First-principles data

Pd2ZrIn in Fm-3m by DFT-r2SCAN => 4d orbital population per Pd atom (occupied states) 9.2, band center ε_4d − EF of occupied Pd states -3.52 eV, 4d orbital population per Zr atom (occupied states) 2.8, band center ε_4d − EF of occupied Zr states -2.70 eV, 5s orbital population per In atom (occupied states) 1.1, band center ε_5s − EF of occupied In states -6.39 eV
orthorhombic ScNiRhIr in Pmmm by DFT-r2SCAN => 3d orbital population per Sc atom (occupied states) 1.9, band center ε_3d − EF of occupied Sc states -2.71 eV, 3d orbital population per Ni atom (occupied states) 8.8, band center ε_3d − EF of occupied Ni states -1.79 eV, 4d orbital population per Rh atom (occupied states) 8.3, band center ε_4d − EF of occupied Rh states -2.69 eV
trigonal Ti8Ga4C3N in P-3m1 by DFT-r2SCAN => 2p orbital population per C atom (occupied states) 3.3, band center ε_2p − EF of occupied C states -3.45 eV, 2p orbital population per N atom (occupied states) 4.1, band center ε_2p − EF of occupied N states -5.66 eV
orthorhombic CaPdGe in Pnma by DFT-r2SCAN => 4d orbital population per Pd atom (occupied states) 9.4, band center ε_4d − EF of occupied Pd states -3.30 eV, 4s orbital population per Ge atom (occupied states) 1.6, band center ε_4s − EF of occupied Ge states -8.57 eV, 4p orbital population per Ge atom (occupied states) 3.4, band center ε_4p − EF of occupied Ge states -2.55 eV
Bi(SeO3)Cl in P212121 by DFT-r2SCAN => 3p orbital population per Cl atom (occupied states) 5.5, occupied Cl 3p band center relative to the valence band maximum -1.53 eV, 2p orbital population per O atom (occupied states) 4.9, occupied O 2p band center relative to the valence band maximum -2.52 eV
Sc2Ga2Al in P4/mbm by DFT-r2SCAN => 3d orbital population per Sc atom (occupied states) 1.8, band center ε_3d − EF of occupied Sc states -1.62 eV, 4s orbital population per Ga atom (occupied states) 1.1, band center ε_4s − EF of occupied Ga states -6.82 eV, 4p orbital population per Ga atom (occupied states) 2.5, band center ε_4p − EF of occupied Ga states -2.72 eV
monoclinic Ho2CoGe2 in C2/m by DFT-r2SCAN => 5d orbital population per Ho atom (occupied states) 2.2, band center ε_5d − EF of occupied Ho states -2.48 eV, 3d orbital population per Co atom (occupied states) 7.9, band center ε_3d − EF of occupied Co states -1.91 eV, 4s orbital population per Ge atom (occupied states) 1.3, band center ε_4s − EF of occupied Ge states -8.97 eV
V4ZnC2As in P-6m2 by DFT-r2SCAN => 3d orbital population per V atom (occupied states) 4.0, band center ε_3d − EF of occupied V states -2.68 eV, 3d orbital population per Zn atom (occupied states) 10, band center ε_3d − EF of occupied Zn states -6.98 eV, 2p orbital population per C atom (occupied states) 3.3, band center ε_2p − EF of occupied C states -4.58 eV